Computed values

r²SCAN gives NpCe2N2Se2 (space group C2/m) a mean Bader charge on cerium atoms of 1.88 e, a mean Bader charge on neptunium atoms of 1.91 e, a mean Bader charge on nitrogen atoms of -1.57 e and a mean Bader charge on selenium atoms of -1.27 e.
r²SCAN predicts that AlCe3 (space group Pm-3m) has a mean Bader charge on cerium atoms of 0.44 e and a mean Bader charge on aluminum atoms of -1.33 e.